DFT results

KPbTa2O6 (space group Fm-3m)
functional: MACE-MPA-0 (machine-learned potential)
unit cell volume (Z = 4): 536.8 Å³

LaZr3N4 (space group Cmmm)
functional: MACE-MPA-0 (machine-learned potential)
conventional cell volume (16 atoms): 215.9 Å³

tetragonal CsSrSb (space group P4/nmm)
functional: DFT (PBE)
unit-cell volume (Z = 2): 293.7 Å³

MnOsAs (space group P-62m)
functional: r2SCAN meta-GGA
unit cell volume: 134.7 Å³
number of atoms in the cell: 9
volume per atom: 14.97 Å³

tetragonal Tb2InGe2 (space group P4/mbm)
functional: r2SCAN meta-GGA
unit cell volume: 227.7 Å³
number of atoms in the cell: 10

tetragonal SrAuCuGe2 (space group I-4m2)
functional: DFT (PBEsol)
cell volume: 195.1 Å³
number of formula units Z: 2

KLiNiC2 (space group Cm)
functional: r2SCAN+rVV10
unit cell volume: 196.4 Å³
number of atoms in the cell: 10

cubic Sr6AlInO2 (space group Fm-3m)
functional: DFT (PBEsol)
cell volume: 1083 Å³
number of formula units Z: 4
volume per atom: 27.08 Å³

PdZn (space group Pmmn)
functional: DFT (PBEsol)
volume of the unit cell (4 atoms): 56.14 Å³
volume per atom: 14.04 Å³

β-SnSe
functional: rev-vdW-DF2
cell volume: 214.1 Å³
number of atoms in the cell: 8

rhombohedral BaZn2Ni (space group R3m)
functional: DFT (PBEsol)
unit-cell volume (hexagonal axes, 12 atoms): 260.9 Å³

orthorhombic Cs2Te3 (space group Immm)
functional: r2SCAN meta-GGA
unit cell volume (Z = 2): 444.3 Å³

rhombohedral CIN (space group R3m)
functional: r2SCAN+D3(BJ)
volume of the unit cell (hexagonal axes): 231.0 Å³
number of atoms in the cell: 9

monoclinic MgIrSn3 (space group C2/m)
functional: r2SCAN meta-GGA
volume of the unit cell (Z = 4): 462.4 Å³

cubic Li2CdSn (space group F-43m)
functional: r2SCAN meta-GGA
volume of the conventional unit cell: 309.9 Å³
number of atoms in the cell: 16

cubic Mg3FeO4 (space group Pm-3m)
functional: r2SCAN meta-GGA
cell volume V (8 atoms): 75.32 Å³

orthorhombic Ga4Al4P5As3 (space group Pmm2)
functional: r2SCAN meta-GGA
volume of the conventional unit cell (16 atoms): 340.0 Å³

CsNaI2 (space group P4/nmm)
functional: HSE06 hybrid DFT
unit cell volume: 394.8 Å³
number of formula units Z: 2

YPd2Sn2 (space group I4/mmm)
functional: DFT (PBEsol)
unit cell volume: 214.4 Å³
number of formula units Z: 2

CsCl-type CsI
functional: DFT (PBEsol)
volume of the conventional unit cell (2 atoms): 91.31 Å³

zinc-blende GaP
functional: DFT-LDA
cell volume V (8 atoms): 160.6 Å³
volume per atom: 20.07 Å³

Al3P2Sb (space group P3m1)
functional: DFT-LDA
volume of the conventional unit cell (Z = 1): 135.5 Å³
volume per atom: 22.59 Å³

cubic TiRh2Zn (space group Fm-3m)
functional: AM05
unit-cell volume (Z = 4): 218.0 Å³

orthorhombic TiSiO4 (space group Cmmm)
functional: DFT (PBEsol)
unit cell volume (Z = 2): 109.3 Å³
volume per atom: 9.110 Å³

rhombohedral TlBiCl6 (space group R3)
functional: optB86b-vdW
cell volume (hexagonal axes, 24 atoms): 706.1 Å³

cubic HfAgZn2 (space group F-43m)
functional: PET-OMat-S (machine-learned potential)
cell volume (16 atoms): 272.2 Å³

LiCrF4 (space group Cmmm)
functional: r2SCAN meta-GGA
unit cell volume: 126.7 Å³
number of formula units Z: 2

HfZrAl (space group Pm)
functional: HISS
unit-cell volume: 124.8 Å³
number of atoms in the cell: 6

cubic PbSi5N8 (space group F-43m)
functional: PET-OMAD-S (machine-learned potential)
unit cell volume: 523.2 Å³
number of formula units Z: 4

stannite-type Cu2CdSnTe4
functional: PET-OMAD-S (machine-learned potential)
unit cell volume: 473.4 Å³
number of atoms in the cell: 16

monoclinic YIn2AlN4 (space group Pm)
functional: DFT (PBEsol)
unit-cell volume (Z = 1): 116.5 Å³

kieserite-type MgH2SeO5
functional: r2SCAN meta-GGA
unit cell volume: 386.6 Å³
number of atoms in the cell: 36